First-principles data

RbCa₂CeCl₈ (P2/m)
functional: HSE06
max abs(m) in Ce atomic spheres: 0.98 μ_B

Cs₂Cu₃F₈ (C2/m)
functional: HSE06
max abs(m) in Cu atomic spheres: 0.83 μ_B

Ca(O2)2 (P2/m)
functional: HSE06
max abs(m) in O atomic spheres: 0.56 μ_B

PbAc₂NiO₆ (C2/m)
functional: HSE06
max abs(m) in Ni atomic spheres: 1.69 μ_B

BaMnF₄ (I4/mcm)
functional: HSE06
max abs(m) in Mn atomic spheres: 4.19 μ_B
experiment: BaMnF4 (phase not stated): ordered moment 4.8 μB (for Mn, low-temperature antiferromagnetic phase, moment in ab plane 9 degrees from b)

NiSnTeO6 (P-31c)
functional: HSE06
max abs(m) in Ni atomic spheres: 1.77 μ_B

Rb2MnI4 (P21/m)
functional: HSE06
max abs(m) in Mn atomic spheres: 4.50 μ_B

TlCuCoCl₄ (I4̄)
functional: HSE06
max abs(m) in Co atomic spheres: 2.61 μ_B

KTlMn₂Cl₆ (C2/c)
functional: HSE06
max abs(m) in Mn atomic spheres: 4.33 μ_B

C₂₄H₂₆CuO₄ (P1̄)
functional: HSE06
max abs(m) in Cu atomic spheres: 0.72 μ_B

KNiBr₄ (P1̄)
functional: HSE06
max abs(m) in Ni atomic spheres: 1.47 μ_B
max abs(m) in Br atomic spheres: 0.25 μ_B

FrCoCl₃ (P6₃/mmc)
functional: HSE06
max abs(m) in Co atomic spheres: 2.68 μ_B

LiInVCl6 (P-31c)
functional: HSE06
max abs(m) in V atomic spheres: 2.49 μ_B

ScSe (P6̄m2)
functional: HSE06
max abs(m) in Sc atomic spheres: 0.48 μ_B

CrWO₄ (P2₁/c)
functional: HSE06
max abs(m) in Cr atomic spheres: 2.53 μ_B
max abs(m) in W atomic spheres: 0.48 μ_B

LiV(HPO4)2 (P21212)
functional: HSE06
max abs(m) in V atomic spheres: 1.56 μ_B

Ti₃Sn₂V(PO₄)₆ (R3)
functional: HSE06
max abs(m) in V atomic spheres: 1.54 μ_B
max abs(m) in Ti atomic spheres: 0.69 μ_B

CaZnCoF₆ (P3̄1c)
functional: HSE06
max abs(m) in Co atomic spheres: 2.66 μ_B

Ag2GaSnSe4 (I-4)
functional: HSE06
max abs(m) in Sn atomic spheres: 0.14 μ_B
max abs(m) in Se atomic spheres: 0.11 μ_B

CuCrF5 (C2/c)
functional: HSE06
max abs(m) in Cr atomic spheres: 2.42 μ_B
max abs(m) in Cu atomic spheres: 0.83 μ_B

CdGaWO₅ (C2/c)
functional: HSE06
max abs(m) in W atomic spheres: 0.43 μ_B

Sr₂TiVO₆ (C2/m)
functional: HSE06
max abs(m) in V atomic spheres: 0.77 μ_B

NaFeZr₂F₁₁ (C2/m)
functional: HSE06
max abs(m) in Fe atomic spheres: 3.48 μ_B

TlBe2MoF8 (R-3)
functional: HSE06
max abs(m) in Mo atomic spheres: 1.78 μ_B

Na₅CrBr₈ (Cmmm)
functional: HSE06
max abs(m) in Cr atomic spheres: 2.96 μ_B

ZnCrO(AsO4) (Pnma)
functional: HSE06
max abs(m) in Cr atomic spheres: 2.45 μ_B

Cr₃SBr₇ (P3m1)
functional: HSE06
max abs(m) in Cr atomic spheres: 2.87 μ_B
max abs(m) in S atomic spheres: 0.19 μ_B

CoTi₆N₄ (Cmcm)
functional: HSE06
max abs(m) in Co atomic spheres: 1.50 μ_B
max abs(m) in Ti atomic spheres: 0.18 μ_B

CuNiZrTe₃ (C2/m)
functional: HSE06
max abs(m) in Ni atomic spheres: 0.91 μ_B

Li₃RhPa₂Se₆ (C2/m)
functional: HSE06
max abs(m) in Pa atomic spheres: 0.90 μ_B

natrochalcite-type NaNi₂H₃S₂O₁₀
functional: HSE06
max abs(m) in Ni atomic spheres: 1.72 μ_B

Ca₄VF₁₀ (C2/m)
functional: HSE06
max abs(m) in V atomic spheres: 2.36 μ_B